Simulation summary

formula  symmetry  theory  result
InNaSe$_{2}$  R$\bar{3}$m  r²SCAN  unit cell volume (hexagonal axes) 289.0 Å³; number of atoms in the cell 12
BiBO2F2  P21  HSE06  unit cell volume (Z = 2) 149.8 Å³; volume per atom 12.48 Å³
Ga$_{3}$IrCo$_{2}$Hf$_{3}$  P$\bar{6}$2m  r²SCAN  unit cell volume 141.4 Å³; number of atoms in the cell 9
Ru$_{2}$TaGe  I4/mmm  PET-OMAD-S (machine-learned potential)  unit cell volume 115.4 Å³; number of formula units Z 2